Simulation summary

| formula | method | remark | calculated gap without tail states [eV] |
|---|---|---|---|
| a-Te63Ge32Ga5 | r2SCAN+D3 | a learned potential made the glass | 0.94 |